Calculated properties

cubic ZnMn2Te4 (space group Fd-3m); GGA-PBEsol; current weighted mean free path at 300 K: 4.0 nm; currents spin polarisation towards the majority: 34 %
tetragonal FeIr4 (space group I4/m); GGA-PBEsol; current weighted mean free path at 300 K: 4.0 nm; size of the currents spin polarisation: 0.0 %